- hafnium niobium vanadium telluride (HfNbVTe6) [P3m1, No. 156]: rev-vdW-DF2 conventional cell volume (Z = 1) 242.1 Å³
- AlAsInP [R3m, No. 160]: GFN1-xTB (tight binding) volume of the conventional unit cell (hexagonal axes, 12 atoms) 284.1 Å³, volume per atom 23.67 Å³
- intermetallic Hf5Al3 [I4/mcm, No. 140]: GGA-PBEsol volume of the unit cell 618.8 Å³, number of atoms in the cell 32
- intermetallic Hf2InAl [I-4m2, No. 119]: r²SCAN unit cell volume 162.9 Å³, number of formula units Z 2
- calcium lutetium hafnium nitride (CaLuHf2N4) [R-3m, No. 166]: r²SCAN cell volume V (hexagonal axes, 24 atoms) 302.6 Å³
- double perovskite La2NiO6Ti: r²SCAN+rVV10 cell volume V 239.6 Å³, number of atoms in the cell 20
- MnNiO8P2 [C2/m, No. 12]: r²SCAN conventional cell volume 245.3 Å³, number of formula units Z 2
- cesium silver cobalt bromide (Cs2AgCoBr6) [I4/mmm, No. 139]: r²SCAN+rVV10 unit-cell volume 595.4 Å³, number of formula units Z 2
- intermetallic Fe4Pd2AlBi [R3m, No. 160]: GGA-PBEsol unit cell volume (hexagonal axes, 24 atoms) 339.7 Å³, volume per atom 14.15 Å³
- AgCu2PS4 [I-42m]: MACE-MPA-0 (machine-learned potential) unit cell volume (Z = 2) 301.7 Å³
- cadmium mercury sulfide (CdHg2S3) [P3m1, No. 156]: Stillinger-Weber (force field) unit cell volume 150.2 Å³, number of formula units Z 1
- intermetallic Mg8PdAg2 [C2/m, No. 12]: r²SCAN unit cell volume (Z = 2) 432.7 Å³
- zinc-blende AlP [F-43m]: PBE+D3(BJ) conventional cell volume 164.2 Å³, number of formula units Z 4
- platinum vanadium tin sulfide (PtV2SnS8) [P2/m, No. 10]: BEEF-vdW (remark: doubtful: it relaxed to a cell whose proportions differ from the given one's by over 8%) unit cell volume 260.1 Å³, number of atoms in the cell 12, volume per atom 21.68 Å³
- HfO7Si2V [C2, No. 5]: AM05 unit-cell volume (Z = 2) 253.5 Å³, volume per atom 11.52 Å³
- rubidium sodium zinc sulfide (RbNaZnS2) [C2/c, No. 15]: HSEsol conventional cell volume 497.6 Å³, number of formula units Z 4